tetragonal O6SbScTa (P42nm)
functional: r²SCAN
wavelength of the dip in R(λ): 440 nm
dip reflectivity R_dip: 10 %

orthorhombic RhRu5Sc6 (Immm)
functional: r²SCAN
wavelength of the dip in R(λ): 670 nm
dip reflectivity R_dip: 32 %

Ca5CuZn4 (P4/mmm)
functional: r²SCAN
wavelength of the dip in R(λ): 600 nm
dip reflectivity R_dip: 44 %

tetragonal FeNi2Ti3 (P4/mmm)
functional: r²SCAN
wavelength of the dip in R(λ): 700 nm
dip reflectivity R_dip: 46 %

orthorhombic BaGa2MgPd (Imm2)
functional: r²SCAN
wavelength of the dip in R(λ): 690 nm
dip reflectivity R_dip: 58 %

rhombohedral Ca3InPt8 (R3m)
functional: r²SCAN
wavelength of the dip in R(λ): 440 nm
dip reflectivity R_dip: 53 %

tetragonal Cu4KS3 (P4/mmm)
functional: r²SCAN
wavelength of the dip in R(λ): 670 nm
dip reflectivity R_dip: 12 %

trigonal AgAu2Mg3 (P-3m1)
functional: r²SCAN
wavelength of the dip in R(λ): 740 nm
dip reflectivity R_dip: 78 %

orthorhombic MnSe2 (Cmce)
functional: r2SCAN+rVV10
wavelength of the dip in R(λ): 540 nm
dip reflectivity R_dip: 41 %

monoclinic NSbZn (Cm)
functional: r2SCAN+rVV10
wavelength of the dip in R(λ): 490 nm
dip reflectivity R_dip: 28 %

tetragonal CuPd6Sc (P4/mmm)
functional: r²SCAN
wavelength of the dip in R(λ): 620 nm
dip reflectivity R_dip: 50 %

LaPt2Al2 (I4/mmm)
functional: r²SCAN
wavelength of the dip in R(λ): 430 nm
dip reflectivity R_dip: 38 %

Sc6In2N (Fm-3m)
functional: r²SCAN
wavelength of the dip in R(λ): 510 nm
dip reflectivity R_dip: 41 %

orthorhombic Ca2Ga5Zn3 (Ibam)
functional: r²SCAN
wavelength of the dip in R(λ): 450 nm
dip reflectivity R_dip: 56 %

ScZr4Ru (C2/m)
functional: r²SCAN
wavelength of the dip in R(λ): 540 nm
dip reflectivity R_dip: 53 %

cubic MnRuTi2 (Fm-3m)
functional: r²SCAN
wavelength of the dip in R(λ): 620 nm
dip reflectivity R_dip: 52 %

tetragonal AgAl3Pd2 (P4/mmm)
functional: r²SCAN
wavelength of the dip in R(λ): 690 nm
dip reflectivity R_dip: 43 %

hexagonal AuIn3Pt2Y3 (P-62m)
functional: r²SCAN
wavelength of the dip in R(λ): 420 nm
dip reflectivity R_dip: 45 %

orthorhombic La3NSi (Pnma)
functional: r2SCAN+rVV10
wavelength of the dip in R(λ): 420 nm
dip reflectivity R_dip: 40 %

hexagonal Al3Ca3PtSi2 (P-62m)
functional: r²SCAN
wavelength of the dip in R(λ): 450 nm
dip reflectivity R_dip: 42 %

cubic Be5Co (F-43m)
functional: r²SCAN
wavelength of the dip in R(λ): 440 nm
dip reflectivity R_dip: 42 %

orthorhombic AgAl6Zn5 (Cmmm)
functional: r²SCAN
wavelength of the dip in R(λ): 570 nm
dip reflectivity R_dip: 74 %

hexagonal GaN2SnZr4 (P-6m2)
functional: r²SCAN
wavelength of the dip in R(λ): 660 nm
dip reflectivity R_dip: 51 %

tetragonal ordered AuGa0.5Al1.5 (P-4m2)
functional: r²SCAN
wavelength of the dip in R(λ): 530 nm
dip reflectivity R_dip: 26 %

tetragonal AgAu2SrZn (I-4m2)
functional: r²SCAN
wavelength of the dip in R(λ): 570 nm
dip reflectivity R_dip: 62 %

orthorhombic BiZr (Cmcm)
functional: r²SCAN
wavelength of the dip in R(λ): 440 nm
dip reflectivity R_dip: 45 %

Sc4PdAu3 (Pmmm)
functional: r²SCAN
wavelength of the dip in R(λ): 490 nm
dip reflectivity R_dip: 22 %

Ba2Te3 (I41/amd)
functional: r2SCAN+rVV10
wavelength of the dip in R(λ): 580 nm
dip reflectivity R_dip: 8 %

rhombohedral C4KO12Tl3 (R32)
functional: r²SCAN
wavelength of the dip in R(λ): 460 nm
dip reflectivity R_dip: 9 %

hexagonal AuRbTe (P63/mmc)
functional: r2SCAN+rVV10
wavelength of the dip in R(λ): 660 nm
dip reflectivity R_dip: 22 %

orthorhombic Ca2Cu2Pd (Immm)
functional: r²SCAN
wavelength of the dip in R(λ): 520 nm
dip reflectivity R_dip: 44 %

hexagonal AuMgSr (P-62m)
functional: r²SCAN
wavelength of the dip in R(λ): 690 nm
dip reflectivity R_dip: 64 %